HfZrTiN3 (space group Imm2) | PET-MAD-S 1.6 (machine-learned potential) | unit cell volume (12 atoms) 134.2 Å³
Ni$_{3}$P$_{2}$ (space group P$\bar{4}$m2) | PET-OMat-S (machine-learned potential) | unit-cell volume 61.19 Å³ | number of formula units Z 1